* Mg2Sn2S3Se in R-3m: GGA-PBEsol unit-cell volume (hexagonal axes) 511.2 Å³, number of formula units Z 3
* YS2 in P21/c: r²SCAN unit-cell volume (Z = 4) 242.5 Å³
* rhombohedral Mg2YSbO6 in R-3, #148: GGA-PBEsol unit-cell volume (hexagonal axes, Z = 3) 374.8 Å³
* AlSnTe in C2/m: r2SCAN+D3(BJ) unit-cell volume 390.3 Å³, number of formula units Z 4
* rhombohedral La2PdZnO6 in R-3, #148: GGA-PBEsol unit-cell volume (hexagonal axes) 365.0 Å³, number of atoms in the cell 30, volume per atom 12.17 Å³
* trigonal ScCuZnP2 in P3m1, #156: r2SCAN+rVV10 unit-cell volume (5 atoms) 80.45 Å³, volume per atom 16.09 Å³
* trigonal SrPbTeO6 in P312, #149: r²SCAN unit-cell volume (Z = 1) 137.3 Å³, volume per atom 15.26 Å³
* hexagonal NiSn in P63/mmc, #194: GGA-PBEsol unit-cell volume 67.04 Å³, number of atoms in the cell 4
* trigonal Co5Ge in P-3m1, #164: r²SCAN unit-cell volume (Z = 1) 68.10 Å³
* triclinic Ti3Mo18Re6Se32 in P1, #1: r²SCAN unit-cell volume (Z = 1) 1256 Å³, volume per atom 21.28 Å³
* monoclinic Cu2CdSiO4 in C2/m, #12: BEEF-vdW unit-cell volume 196.1 Å³, number of formula units Z 2, volume per atom 12.26 Å³
* cubic Y2AlAg in Fm-3m, #225: GGA-PBEsol unit-cell volume 373.4 Å³, number of atoms in the cell 16
* NaSc(SO4)2 in C2/m: r2SCAN+rVV10 unit-cell volume (24 atoms) 303.8 Å³
* Cr5Al in P4/mmm: GGA-PBEsol (remark: doubtful) unit-cell volume (Z = 1) 71.42 Å³, volume per atom 11.90 Å³
* tetragonal W2Si3C5 in I-4m2, #119: GGA-PBEsol unit-cell volume (Z = 2) 227.2 Å³
* hexagonal ThCuGe in P63/mmc, #194: r²SCAN unit-cell volume 125.2 Å³, number of atoms in the cell 6
* cubic Cs2UHfTe6 in Fm-3m, #225: r2SCAN+rVV10 unit-cell volume (40 atoms) 1529 Å³, volume per atom 38.23 Å³
* monoclinic Rb2LaBiTeS3 in Pm, #6: CAM-B3LYP unit-cell volume 267.1 Å³, number of atoms in the cell 8
* tetragonal MnFe2Sn in P4/mmm, #123: SevenNet-0 (machine-learned potential) (remark: doubtful: it relaxed to a cell whose proportions differ from the given one's by over 8%) unit-cell volume 55.01 Å³, number of atoms in the cell 4
* triclinic Ag4Hg3Sn2Se9 in P1, #1: r2SCAN+rVV10 unit-cell volume (Z = 1) 484.7 Å³
* orthorhombic YRe2SiB in Cmcm, #63: RPBE unit-cell volume 328.4 Å³, number of formula units Z 4, volume per atom 16.42 Å³
* tetragonal Cs2NiO2 in I4/mmm, #139: GGA-PBEsol unit-cell volume 253.8 Å³, number of atoms in the cell 10
* monoclinic KRbTiF4Cl2 in Cm, #8: r2SCAN+D3(BJ)-ATM unit-cell volume 355.7 Å³, number of atoms in the cell 18
* orthorhombic GaAlIn2SbAs3 in Pmm2, #25: r2SCANh unit-cell volume 214.4 Å³, number of formula units Z 1
* CuAu-ordered Ga2PAs in P-4m2, #115: RPBE unit-cell volume 92.75 Å³, number of atoms in the cell 4
* α-nitrogen dioxide: HSE06+D3(BJ) unit-cell volume 497.1 Å³, number of atoms in the cell 36
* cubic Fe2CoGe in F-43m, #216: SevenNet-0 (machine-learned potential) unit-cell volume 188.1 Å³, number of atoms in the cell 16
* Tl3O(BrO4) in P21: r²SCAN unit-cell volume (18 atoms) 395.3 Å³, volume per atom 21.96 Å³
* tetragonal LaCo2PtAl5 in I4mm, #107: r²SCAN unit-cell volume 292.0 Å³, number of formula units Z 2, volume per atom 16.22 Å³
* trigonal WMoSSe3 in P3m1, #156: rVV10 unit-cell volume 124.3 Å³, number of formula units Z 1
* trigonal MgCd4ZnSe6 in P3m1, #156: r²SCAN unit-cell volume (12 atoms) 328.7 Å³
* monoclinic Li3Ca2TaS6 in C2/m, #12: r²SCAN unit-cell volume (Z = 2) 471.1 Å³, volume per atom 19.63 Å³